Simulation summary

Within r2SCAN+D3(BJ), InGa5Te3Se3 (Cm) is found to have a unit cell volume (Z = 2) of 684.9 Å³. Within TPSS, SrY2P (R-3m) is found to have a unit cell volume (hexagonal axes, Z = 3) of 401.2 Å³.